Computed values

As2BaLaPt2 (space group No. 164)
functional: DFT (r2SCAN)
imaginary part of the interband dielectric function at 0.5 eV: 12
imaginary part of the interband dielectric function at 0.75 eV: 15
imaginary part of the interband dielectric function at 1 eV: 21
imaginary part of the interband dielectric function at 1.25 eV: 20
imaginary part of the interband dielectric function at 1.5 eV: 18
imaginary part of the interband dielectric function at 2 eV: 8.2

N7PSn4 (space group No. 146)
functional: hybrid DFT (HSE06)
theoretical band gap: 1.4 eV

OSc3Zn (space group No. 176)
functional: DFT (LDA)
remark: doubtful: it includes the strain energy of another functional's geometry
E_f: -1.5 eV/atom

STi3 (space group No. 63)
functional: DFT (r2SCAN)
G-modulus: 79.7 GPa
E: 203 GPa
Poisson's ratio (μ): 0.27
mass density: 4.86 g/cm3
bulk modulus under hydrostatic loading: 148 GPa
elastic anisotropy index Aᵁ: 0.15

BaF6Ru (space group No. 166)
functional: r2SCAN and HSE06
remark: has imaginary modes
ion-clamped dielectric constant: 2.57
refractive index: 1.60
n_max − n_min: 0.048
normal-incidence reflectance below the band gap: 0.054
electronic polarizability: 9.57 Å³ per formula unit
highest polar longitudinal optical phonon frequency: 646 cm^-1

Br4GaNaTl2 (space group No. 10)
functional: r2SCAN+rVV10 shifted to the HSE06 gap
n(0): 2.19
ion-clamped dielectric constant: 4.79
n at 589 nm: 2.35
optical birefringence (λ → ∞): 0.037
optical birefringence at 589 nm: 0.032
direct optical absorption onset E_onset at 1 μm⁻¹: 2.37 eV

Cu2Ni2TeO6 (space group C2/m)
functional: r2SCAN+U
maximum local moment m_max: 1.68 μB
Js: 0.00 T
lowest energy among non-FM spin configurations, referenced to FM: -5 meV per magnetic atom

AlAu3V12 (space group No. 47)
functional: DFT (r2SCAN)
11 component of the elastic stiffness tensor in Voigt notation: 290 GPa
12 component of the elastic stiffness tensor in Voigt notation: 78.8 GPa
13 component of the elastic stiffness tensor in Voigt notation: 70.1 GPa
22 component of the elastic stiffness tensor in Voigt notation: 304 GPa
23 component of the elastic stiffness tensor in Voigt notation: 74.1 GPa
33 component of the elastic stiffness tensor in Voigt notation: 294 GPa

3C-CSi, substitutional calcium on the silicon site
functional: DD-RSH-CAM
ZPL energy for electron capture by the +1 charge state: 1.47 eV
Franck-Condon shift dFC for capture of an electron by a center of charge +1: 0.47 eV
average phonon energy for electron capture in charge state +1: 54 meV
Huang–Rhys factor S (lower bound, electron capture, q = +1): 8.8
classical electron capture barrier ΔEb (initial charge +1): 0.52 eV
photoluminescence peak energy for radiative recombination of a conduction-band electron with the defect in charge state +1: 1.00 eV

Ag2Ba2O3S (space group No. 69)
functional: hybrid DFT (HSE06)
electronic density of states near the Fermi level (within about 0.4 eV): 0.154 states/eV per atom
modulus of rigidity (Hill average): 32.79 GPa
Young's modulus E in the Hill approximation: 85.77 GPa
highest zone-center phonon frequency of the computed cell: 521.9 cm^-1
Poisson's ratio from the Hill-averaged bulk and shear moduli: 0.308
vL (polycrystal): 4.390 km/s

HfZr5C6 (space group P6/mmm)
functional: DFT (r2SCAN)
mass density: 7.194 g/cm3
average nearest-neighbor distance ⟨dNN⟩: 2.345 Å
a: 5.220 Å
lattice parameter c: 6.912 Å
mean distance between the carbon site and the 5 closest atoms: 2.356 Å

Ag3In2 (space group No. 164), (01-11) surface plane
functional: DFT (r2SCAN)
E_vac − EF: 4.2 eV

LaMnN3 (space group No. 12)
functional: hybrid DFT (HSE06)
theoretical Eg^dir: 2.20 eV
theoretical Eg^SOC: 1.93 eV

AlGaMgO4 (space group No. 91)
functional: DFT (r2SCAN)
G-modulus: 95.7 GPa
E: 246 GPa
Poisson's ratio (μ): 0.29
mass density: 4.44 g/cm3
bulk modulus under hydrostatic loading: 193 GPa
elastic anisotropy index Aᵁ: 1.0

Fe2SbSe3 (space group No. 6)
functional: DFT (r2SCAN)
bulk elastic modulus: 51 GPa

La2Ni3PtSi4 (space group No. 115)
functional: DFT (r2SCAN)
E_f: -0.9 eV/atom